First-principles data

Compound	Symmetry	Method	Result
Cs2RbCrO4	C2	r²SCAN+U	mean Bader basin volume (Cs) 36.6 Å³; mean Bader basin volume (Rb) 27.9 Å³; mean Bader basin volume (Cr) 7.9 Å³; mean Bader basin volume (O) 18.6 Å³
W2Cr3Si	R-3m	r2SCAN	states at the Fermi level per eV per atom of its element (W 5d) 0.76; states at the Fermi level per eV per atom of its element (Cr 3d) 0.98; states at the Fermi level per eV per atom of its element (Si 3p) 0.12